RbNi(SeH)Se (Pnma); HSE06 hybrid DFT; theoretical band gap Eg 2.1 eV
weberite-type La3TaO7; DD-RSH-CAM with spin-orbit coupling; theoretical band gap Eg 6.1 eV; vs expt.: band gap = 4.6 eV (orthorhombic weberite)